* Bi2SnTi6 in #189: DFT-PBEsol unit cell volume (Z = 1) 173.9 Å³